Within r2SCAN, CuMnZrS4 (Imma, no. 74) (for T = 300 K) is found to have a frequency below which heat is carried in 100 nm grains (50%) of 51 cm-1 and a frequency below which heat is carried in 100 nm grains (90%) of 143 cm-1.
A selenium monovacancy in WMo2Se2S4 (P3m1, no. 156) (1a (0, 0, 0.59), allowed μ_i giving the lowest defect ΔH_f) was studied in r2SCAN+rVV10 with HSE06 band edges, where its formation energy with Fermi level at valence band top (charge 0) equals 1.55 eV, its formation energy with Fermi level at valence band top (charge -1) equals 2.83 eV and its formation energy with Fermi level at valence band top (charge -2) equals 4.20 eV.
BaAg3F12 (R-3c, no. 167) was studied in r2SCAN, where its volume equals 14.5 Å³ per atom.
Within r2SCAN+rVV10, W3(PO4)2(P2O7)3 (P-3c1, no. 165) is found to have a cohesive energy with spin-orbit coupling of 5.54 eV/atom.